First-principles data

| compound | symmetry | functional | remark | result |
|---|---|---|---|---|
| La<sub>2</sub>FeAlO<sub>6</sub> | P4/mmm | PET-OMat-S (machine-learned potential) | - | unit cell volume (10 atoms) 113.2 Å³; volume per atom 11.32 Å³ |
| Al<sub>2</sub>NP | P3m1 | PET-OMAD-S (machine-learned potential) | - | volume of the unit cell 59.90 Å³; number of formula units Z 1; volume per atom 14.97 Å³ |
| Sr3AsBr3 | Pm-3m, #221 | PET-OMat-S (machine-learned potential) | - | cell volume 249.4 Å³; number of formula units Z 1 |
| Bi3ZrGe6O18 | P3 | r2SCAN | - | volume of the unit cell 408.8 Å³; number of atoms in the cell 28 |
| BeMg<sub>3</sub>S<sub>2</sub>Te<sub>2</sub> | R3m | PET-OMat-S (machine-learned potential) | - | unit cell volume (hexagonal axes) 616.2 Å³; number of atoms in the cell 24; volume per atom 25.67 Å³ |
| MgAl2O4 spinel | Fd-3m | RPBE | - | unit cell volume 558.3 Å³; number of formula units Z 8 |
| CsRbAuP | Ama2 | PET-OMat-S+D3(BJ) (machine-learned potential) | - | cell volume V 517.9 Å³; number of atoms in the cell 16 |
| CuAu<sub>2</sub>InTe<sub>4</sub> | I-42m | r²SCAN+rVV10 | - | unit cell volume (Z = 2) 472.2 Å³ |
| AlIn3Ga4P6Sb2 | Pm | r2SCAN | - | unit cell volume 389.9 Å³; number of atoms in the cell 16; volume per atom 24.37 Å³ |
| BiPO<sub>4</sub> | P2<sub>1</sub>/m | r2SCAN | - | conventional cell volume 163.0 Å³; number of atoms in the cell 12 |
| Ti4Rh2Pt2CuAg3Al4 | I-42m | PET-OMat-S (machine-learned potential) | - | unit cell volume 492.2 Å³; number of formula units Z 2 |
| Zn<sub>2</sub>GaPN<sub>4</sub> | I-4 | r²SCAN+rVV10 | - | unit-cell volume (Z = 2) 168.3 Å³ |
| body-centered cubic Mo | - | PBEsol | - | cell volume 30.63 Å³; number of atoms in the cell 2 |
| LiCoZr<sub>2</sub>F<sub>11</sub> | C2/m | PBE+U | - | unit cell volume (Z = 2) 419.1 Å³ |
| KRhTe<sub>2</sub> | P-3m1 | r2SCAN | - | unit cell volume (4 atoms) 113.1 Å³ |
| L12 ZrPt<sub>3</sub> | Pm-3m | PBEsol | - | conventional cell volume (Z = 1) 63.85 Å³ |
| Tc<sub>4</sub>Os<sub>4</sub>CN | P-6m2 | PBEsol | - | unit cell volume (Z = 1) 121.6 Å³; volume per atom 12.16 Å³ |
| CaN2 | I4/mmm | r²SCANh | - | unit cell volume 77.58 Å³; number of atoms in the cell 6; volume per atom 12.93 Å³ |
| SrO | R-3m | r2SCAN | - | unit-cell volume (hexagonal axes) 306.4 Å³; number of formula units Z 9; volume per atom 17.02 Å³ |
| orthorhombic lanthanum chromium oxide | - | SevenNet-l3i5 (machine-learned potential) | not the ground state | volume of the unit cell 246.1 Å³; number of atoms in the cell 20; volume per atom 12.30 Å³ |
| Mg2CdHgSe4 | I-4 | MACE-MPA-0 (machine-learned potential) | - | unit-cell volume (16 atoms) 461.0 Å³ |
| Nb<sub>3</sub>VMo<sub>8</sub> | Immm | r2SCAN | - | volume of the conventional unit cell (Z = 2) 383.3 Å³ |
| inverse Heusler Mn<sub>2</sub>CoSb | - | PBE | - | conventional cell volume 214.4 Å³; number of atoms in the cell 16 |
| CdZnSSe | P3m1 | PBEsol | - | volume of the unit cell 93.48 Å³; number of atoms in the cell 4 |